Computed values

- Au<sub>6</sub>Nb<sub>2</sub>Pb<sub>3</sub>Ta in Cmmm, #65, same cell size and shape as TaNb<sub>2</sub>Au<sub>6</sub>Ga<sub>3</sub>: DFT (PBEsol) lowest zone-center optical phonon frequency (negative if imaginary) 68.86 1/cm
- Cs2NaErF6 double perovskite, p-type transport: hybrid DFT (HSE06) (remark: The holes are so heavy that they may hop rather than move in bands, which the calculation assumes) S (900 K, doping 1e+18 cm⁻³) 967 uV/K, S (900 K, doping 1e+19 cm⁻³) 769 uV/K, S (900 K, doping 1e+20 cm⁻³) 571 uV/K, S (900 K, doping 1e+21 cm⁻³) 372 uV/K